Computed values

Compound & Symmetry & System & Method & Energy of formation [eV/atom] & experiment \\
\hline
orthorhombic SrCa$_5$Cd$_2$O$_8$ & Cmmm & - & r2SCAN & -2.69 & - \\
Sc9Ga3O2 & P-3m1 & - & r2SCAN & -1.26 & - \\
tetragonal TaCoGa$_2$ & P4/mmm & - & r2SCAN & -0.19 & - \\
hexagonal TiCrSn$_4$ & P6$_2$22 & - & r2SCAN & 0.00 & - \\
tetragonal mercury(I) fluoride & I4/mmm & - & r²SCAN+rVV10, corrected for spin-orbit coupling & -1.36 & formation enthalpy = -485 kJ/mol for Hg2F2 (298 K) \\
Cu$_2$Zn$_{0.25}$Mn$_{0.75}$SiSe$_4$ & Pmn2$_1$ & substitutionally disordered alloy & r2SCAN & -0.51 & - \\
orthorhombic HgSnS$_3$ & C222$_1$ & - & r2SCAN & -0.33 & - \\
orthorhombic Nd$_3$InS$_6$ & Pnnm & - & r2SCAN & -2.00 & - \\